Computed values

SrCaFe2O6 (No. 8) by r2SCAN (remark: the magnetic order is undecided) -> total spin moment per formula unit 0.00 μB
BaSr4Ti8Sn3O24 (Pmm2) by r2SCAN -> total spin moment per formula unit 0.00 μB
CoAs2O6 (No. 162) by r²SCAN+U -> total spin moment per formula unit 0.00 μB
Ba(O2)5 (No. 124) by r²SCAN+rVV10 -> total spin moment per formula unit 0.00 μB
Li3NiF5 (No. 1) by r²SCAN+U -> total spin moment per formula unit 0.00 μB
Li7Rh (P4/mmm) by r2SCAN -> total spin moment per formula unit 0.00 μB
K5Au2AsO4 (No. 111) by r²SCAN+rVV10 -> total spin moment per formula unit 0.00 μB
Sn2Ge3O8 (No. 166) by HSEsol -> total spin moment per formula unit 0.00 μB
MnAlSi (I4mm) by r2SCAN -> total spin moment per formula unit 0.00 μB
BiV3O6 (No. 9) by r²SCAN+U+rVV10 -> total spin moment per formula unit 0.00 μB
Cu3Co2V2O10 (No. 164) by r2SCAN -> total spin moment per formula unit 0.00 μB
MnNi8Zn3N3 (No. 47) by r2SCAN (remark: the magnetic order is undecided) -> total spin moment per formula unit 1.24 μB